DFT results

Within r2SCAN, with independent particles, CuHg$_{3}$Se$_{4}$ (I$\bar{4}$2m) is found to have a thin-film extinction coefficient (k) at λ = 193 nm of 1.33 and a n$_{film}$(193 nm) of 1.95.
Within r²SCAN, EuBiO$_{2}$(NO$_{3}$) (Cm) is found to have an electronic DOS at the Fermi energy of 0.52 per eV per atom.
Within r²SCAN, the (110) surface of černýite (Cu$_{2}$CdSnS$_{4}$) (Cu$_{2}$S$_{2}$-terminated, with CdSnS$_{2}$ beneath, from the bulk band edges) is found to have a surface electron affinity of 5.42 eV.
Within TASK, InGaB$_{2}$N$_{4}$ (I$\bar{4}$2m) is found to have a reciprocal of the direction-averaged inverse hole effective mass of 0.488 m_0.
Ga$_{2}$TeS$_{4}$ (I4/m) (at 300 kelvin) was studied in r2SCAN+rVV10, where its κ$_{lat}$ equals 6.5 W/m-K, its isotopically pure lattice thermal conductivity equals 6.6 W/m-K, its polycrystalline lattice thermal conductivity (100 nm grain size) equals 3.7 W/m-K, its lattice thermal diffusivity (D$_{lat}$) equals 4.0 mm²/s, its volumetric specific heat at constant volume equals 1.63 MJ/(m³ K) and its anharmonic phonon linewidth as a percentage of phonon frequency (weighted by heat capacity) equals 1.7.
A Cl dopant on an O site ($\mathrm{Cl_{O}}$) in BaHf(PO$_{4}$)$_{2}$ (C2/m) (lattice site 4i, frac. coords [0.31, 0, 0.9]) was studied in r2SCAN with HSE06 band edges, where its transition level (+1/−1) above E$_{v}$ equals 4.30 eV and its transition level (+1/−1) below E$_{c}$ equals 2.52 eV.
Within r2SCAN+rVV10, from the optical spectrum, Dy$_{3}$Se$_{2}$ (R$\bar{3}$m) is found to have a plasma frequency ω$_{p}$ of the free electrons of 2.86 eV.
Within r2SCAN+rVV10, amorphous Sn47In40Ga13 oxide (remark: a learned potential made the glass; this method failed its lab check; its conductivities tend to be low) is found to have a κ$_{AF}$ at 300 K of 0.815 W/m-K and a thermal diffusivity coefficient at 300 K of 0.328 mm²/s.
Within r²SCAN, YNiGa$_{3}$Al (Cmcm) is found to have a 4d-projected electron count per Y site in the occupied bands of 2.3, a normalized first moment of the occupied Y 4d projected density of states about E$_{F}$ of -2.86 eV, a 3d-projected electron count per Ni site in the occupied bands of 8.9, a normalized first moment of the occupied Ni 3d projected density of states about E$_{F}$ of -2.53 eV, a 4s-projected electron count per Ga site in the occupied bands of 1.1 and a normalized first moment of the occupied Ga 4s projected density of states about E$_{F}$ of -6.89 eV.
SrCaTi$_{2}$N$_{4}$ (P4mm) was studied in r2SCAN+D3(BJ)-ATM, where its lowest zone-center optical phonon frequency (negative if imaginary) equals 118.7 cm-1.
Fr$_{2}$SnI$_{6}$ (Fm$\bar{3}$m) was studied in r2SCAN+rVV10, where its computed E$_{gap}$ equals 0.32 eV.
Within LDA, SiP2O6F2 (P-3) is found to have a computed E$_{gap}$ of 6.44 eV.
Within LDA, InSbF6 (C2/m) (+3% uniaxial strain along [100]) is found to have a CBM effective mass of 0.47 m_0.
C$_{6}$H$_{8}$O$_{5}$ (P2/c) was studied in r2SCAN+rVV10 shifted to the HSE06 gap, where its real part of the refractive index for E ∥ b at 589 nm equals 1.57, its index of refraction for 589 nm light polarized perpendicular to the bc-plane equals 1.86 and its refractive index n$_{c}$ at 589 nm equals 1.95.
Within HSEsol, Ti$_{2}$Ta$_{2}$N$_{3}$ (I4/mmm) is found to have a cell volume per atom of 10.9 Å³/atom.
Within r2SCAN+rVV10, ZnIn$_{3}$AsTe$_{4}$ (P1) is found to have a cell volume per atom of 32.2 Å³/atom.
Within LDA, TiNb$_{3}$CN$_{3}$ (Pm$\bar{3}$m) (remark: doubtful: the pseudopotential, basis or grid may have caused an error) is found to have a cell volume per atom of 10.4 Å³/atom.
Within r2SCAN+U+rVV10, CuOsCl$_{6}$ (C2/m) is found to have a net magnetization of 0.00 μB/atom.
PbYCuS$_{3}$ (Pnma) (at 300 kelvin) was studied in r²SCAN, where its 50% thermal conductivity accumulation frequency equals 82 cm-1 and its 90% thermal conductivity accumulation frequency equals 157 cm-1.
Within HSE06, LaSiBO5 (P3121) is found to have a computed smallest direct gap of 7.10 eV and a computed band gap including spin-orbit coupling of 7.05 eV.
NaAlTe$_{2}$ (I$\bar{4}$2d) was studied in optPBE-vdW, where its cell volume per atom equals 34.5 Å³/atom.
Ba$_{2}$Sr$_{3}$In$_{2}$ (C2/m) was studied in r²SCAN, where its B$_{0}$ equals 16 GPa.
Al(001)/GaAs(001) interface with As termination and Sn on the Ga site (1.56×10¹⁴/cm²) was studied in HSE06 (remark: the reference site may not be converged; an idealized interface; the same calculation in r2SCAN failed its lab check on Si and Ge), where its bulk-to-interface segregation energy ΔE$_{seg}$ (GaAs bulk reference) equals -0.84 eV.
Within r2SCAN+U, the (001) surface of TmFeO3 (Pnma) is found to have a surface energy per unit area of 1.57 J m⁻².
Within HSE06, CdBeO$_{2}$ (I$\bar{4}$2d) is found to have a computed smallest direct gap of 3.00 eV and a computed band gap including spin-orbit coupling of 2.91 eV.
Within r²SCAN, Au$_{5}$Zn$_{5}$Al$_{2}$ (R$\bar{3}$m) is found to have a DOS at E$_{F}$ with SOC of 0.23 per eV per atom.
Within r²SCAN, BaRuIrGe2 (I-4m2) is found to have a Tc with μ* = 0.10 of 0.00 K and a Tc with μ* = 0.16 of 0.00 K.
SrLa$_{3}$Mg$_{4}$ (Pmmm) was studied in r²SCAN, where its cell volume per atom equals 32.7 Å³/atom.
Sc$_{2}$SbP (P6$_{3}$/mmc) was studied in r²SCAN (remark: metallic, and in good metals electrons carry most of the heat), where its electronic contribution to the thermal conductivity at 300 K (Wiedemann–Franz law) equals 28 W/m-K, its ratio of bulk modulus to shear modulus equals 1.65, its P-wave velocity V$_{P}$ equals 5.79 km/s, its transverse sound velocity equals 3.35 km/s, its average elastic wave velocity v$_{m}$ equals 3.72 km/s, its T$_{D}$ equals 395 K and its κ$_{L}$,min equals 0.89 W/m-K.
La$_{2}$FeSn$_{4}$ (Amm2) was studied in r²SCAN, where its net magnetization equals 0.00 μB/atom.
Recoil-free γ-ray resonance absorption by antimony-121 in GaSn$_{4}$Sb$_{5}$ (R3m) was studied in r2SCAN+rVV10, where its average Mössbauer isomer shift (IS) referenced to InSb equals -0.70 mm/s.
C$_{8}$H$_{4}$O$_{6}$U (C2/c) was studied in HSE06, where its computed E$_{gap}$ equals 3.45 eV.